Computed values

formula, symmetry, case, theory, acceptor ionization energy [eV], depth of the defect's deepest level from the nearer band edge [eV]
Hf₇TiO₁₆, P1̄, Ti-site Y, "r²SCAN, against HSE06's band edges", 0.74, 0.74